Computed values

Compound & Space group & System & Functional & Remark & Result \\
\hline
Sr2N2F & C2/c & - & r²SCAN & - & plasma frequency 0.48 eV; r.m.s. Fermi speed 1.35 ×10⁵ m/s; resistivity–mean free path product (ρλ) 312 ×10⁻¹⁶ Ω m²; lowest plasma frequency ωp 0.21 eV; ħω_p (max) 0.68 eV; product of bulk resistivity and mean free path (ρ0λ) along the optimal axis 166 ×10⁻¹⁶ Ω m² \\
Fr2HgSe & Fm-3m & - & r2SCAN+rVV10 shifted to the HSE06 gap & - & direct optical absorption coefficient α at λ = 589 nm 0.00 per μm; ideal solar cell efficiency η (thickness L = 0.5 μm, direct absorption) 11.4 % \\
WN2 & P-6m2, hexagonal & -2.4% isotropic strain within the (10-10) plane & DFT-LDA & - & theoretical smallest direct gap 1.683 eV \\
tetragonal GeP & I4mm, tetragonal & neutral P vacancy defect (Vac_P), supercell size: 32 atoms & r2SCAN+SOC & - & mean density of states in a window of roughly ±0.4 eV centred on EF 0.245 states/eV per atom \\
GaIr2Sc & P4/mmm, tetragonal & - & r²SCAN & - & average net Bader charge per Sc atom 1.62 e; average net Bader charge per Ir atom -1.10 e; average net Bader charge per Ga atom 0.59 e \\
CuGaTe2(103)/AgAlSe2(103) interface & - & - & r2SCAN+rVV10 with HSE06 band edges & not checked against measurements & Ev(CuGaTe2) - Ev(AgAlSe2) 1.22 eV; Ec(CuGaTe2) - Ec(AgAlSe2) 0.10 eV \\
AuTiZr2N & P4/mmm, tetragonal & - & r²SCAN & - & bulk modulus 173 GPa \\
TiTaC & R3m & - & r²SCAN & - & formation energy per atom -0.69 eV per atom \\